DFT results

## Ti5Pt4Au (No. 123)
r2SCAN meta-GGA results
DOS at the Fermi level (SOC included): 0.64 per eV per atom

## SrNiIr (No. 74)
r2SCAN meta-GGA results
DOS at the Fermi level (SOC included): 0.59 per eV per atom

## Y2Bi (No. 129)
r²SCAN+rVV10 results
DOS at the Fermi level (SOC included): 0.62 per eV per atom

## BaAg3Bi2 (No. 12)
r²SCAN+rVV10 results
DOS at the Fermi level (SOC included): 0.26 per eV per atom

## SnTe3 (No. 123)
r²SCAN+rVV10 results
DOS at the Fermi level (SOC included): 0.46 per eV per atom

## Hf2AgC (No. 63)
r2SCAN meta-GGA results
DOS at the Fermi level (SOC included): 0.48 per eV per atom

## La2PtTe (No. 160)
r²SCAN+rVV10 results
DOS at the Fermi level (SOC included): 0.27 per eV per atom

## MnPt6Ag (P4/mmm)
r2SCAN meta-GGA results
DOS at the Fermi level (SOC included): 0.87 per eV per atom